Calculated properties

At the r²SCAN+SOC level, rhombohedral In4AlSb5 (indium aluminum antimonide) (space group R3m) shows a unit-cell volume (hexagonal axes) of 1020 Å³, a number of formula units Z of 3 and a volume per atom of 33.99 Å³. At the r²SCAN level, orthorhombic Hf5TaSn2B (hafnium tantalum tin boride) (space group Amm2) shows a unit-cell volume (18 atoms) of 349.7 Å³. According to r²SCAN+U+rVV10, MnTiI2Cl2 (space group P-3m1) has a unit-cell volume of 169.8 Å³ and a number of atoms in the cell of 6. According to r²SCAN, triclinic LiBaP7 (lithium barium phosphide) (space group P-1) has a unit-cell volume of 495.2 Å³ and a number of atoms in the cell of 18. According to r²SCAN, trigonal Sc2Zr3N4 (scandium zirconium nitride) (space group P-3m1) has a unit-cell volume of 118.2 Å³ and a number of formula units Z of 1. According to GGA-PBEsol, monoclinic Li3Co2NbO6 (lithium cobalt niobium oxide) (space group C2/m) has a unit-cell volume of 220.8 Å³ and a number of formula units Z of 2. According to AM05, InAlGa2AsPSb2 (space group Cm) has a unit-cell volume of 421.9 Å³ and a number of formula units Z of 2. At the GGA-PBEsol level, Ca3Se2Te (space group P-3m1) shows a unit-cell volume of 162.8 Å³ and a number of formula units Z of 1. According to GGA-PBEsol, trigonal Pb2SnSe2Te (space group P3m1) has a unit-cell volume (6 atoms) of 175.6 Å³. According to PET-MAD-S 1.6 (machine-learned potential), ScAl3B2N6 (space group Cm) has a unit-cell volume of 245.0 Å³ and a number of formula units Z of 2. According to GGA-PBE, orthorhombic Lu4Ni2C5 (lutetium nickel carbide) (space group Pmm2) has a unit-cell volume of 145.6 Å³ and a number of atoms in the cell of 11. At the mBEEF level, trigonal Hf2Zr2C (hafnium zirconium carbide) (space group P-3m1) shows a unit-cell volume (5 atoms) of 93.85 Å³ and a volume per atom of 18.77 Å³.